crystal	symmetry	functional	vibrational entropy S_vib at T = 50 K [J/(mol K)]	vibrational entropy S_vib at T = 100 K [J/(mol K)]	vibrational entropy S_vib at T = 200 K [J/(mol K)]	vibrational entropy S_vib at T = 298 K [J/(mol K)]	vibrational entropy S_vib at T = 600 K [J/(mol K)]	vibrational entropy S_vib at T = 1000 K [J/(mol K)]
K2ReI6	P21/c	r²SCAN+rVV10	110.7	227.7	371.7	459.0	614.7	729.0
tetragonal KAmSe4	No. 125	r²SCAN+rVV10	39.0	104.4	193.8	250.8	353.4	429.6
rhombohedral TlGdS2	No. 166	r²SCAN+rVV10	32.0	70.0	126.0	162.8	230.8	281.6
rhombohedral ordered Bi2Te1.5Se1.5	No. 160	r²SCAN+rVV10	49.0	112.0	191.0	239.5	326.0	389.5
PdCrF6	P-1	r²SCAN+U	10.4	41.6	112.8	172.0	296.8	395.2
monoclinic lithium triniobate (LiNb3O8)	No. 15	r2SCAN	11	47	137	217	395	540
Fe13Ge3	Pm-3m	r2SCAN	32	128	320	461	728	928
BaAsF5	P-1	r2SCAN	25.9	72.8	151.9	209.3	322.7	410.2
tetragonal MgAl2GeN4	No. 121	r2SCAN	1.6	12.8	52.0	94.4	202.4	296.8
rhombohedral Ba2NBr	No. 166	r²SCAN+rVV10	29.2	73.6	132.4	170.0	238.0	288.8
triclinic RbLiTeO3·2H2O	No. 1	r2SCAN	38	90	174	240	385	510
HgBeTe2	I-42d	r²SCAN+rVV10	33.6	71.2	123.2	158.0	224.0	274.4
Li2SnF6	P42/mnm	r2SCAN	12.6	49.5	130.5	198.0	338.4	449.1
triclinic AuV2O6	No. 2	r²SCAN+U	18.9	54.0	126.0	185.4	316.8	424.8
tetragonal Sc4RuAl3	No. 123	r2SCAN	12.8	56.0	148.0	216.8	349.6	449.6
tetragonal Nb5Ga3	No. 140	r2SCAN	16.8	72.8	176.0	248.0	383.2	484.0
Hg2Ge2As3P	C2	r²SCAN+rVV10	60.8	129.6	234.4	306.4	440.8	541.6
tetragonal ordered BeTe0.5Se0.5	No. 122	r2SCAN	4.2	14.6	33.0	47.8	79.0	103.6
Mn2(SO4)3	R-3	r²SCAN+U	20	73	184	280	503	699
monoclinic TaS4	No. 15	r²SCAN+rVV10	16.0	42.5	94.5	134.5	215.0	277.0
trigonal Ba2MgH6	No. 164	r2SCAN	18.0	48.6	97.2	138.6	245.7	346.5
spinel magnesium indium sulfide (MgIn2S4)	-	r2SCAN	21.0	64.4	147.0	207.2	323.4	410.9
orthorhombic SrCaMgAsP	No. 36	r²SCAN+rVV10	14.5	50.5	114.5	159.0	243.0	306.0
CaInF3	R3m	r2SCAN	21.5	58.0	119.5	163.0	246.0	308.5